## Sr2PtSnO6 [P21/c], at 600 K
r²SCAN results
κph ∥ a: 2.2 W/(m·K)
κL,b: 2.1 W/(m·K)
phonon thermal conductivity parallel to c: 2.2 W/(m·K)